Within DFT (PBEsol), MgAu2ZnIn (P3m1) is found to have a minimum optical phonon frequency ω_min at the Γ point (imaginary modes negative) of 60.56 cm^-1.
Within HSE06 hybrid DFT, a lead self-interstitial in PbAs2O6 (P-31m) (remark: further charges may be stable) is found to have a (2+/+) CTL above the VBM of 3.01 eV, a (2+/+) CTL below the CBM of 0.85 eV, a (+/0) CTL above the VBM of 3.30 eV and a (+/0) CTL below the CBM of 0.56 eV.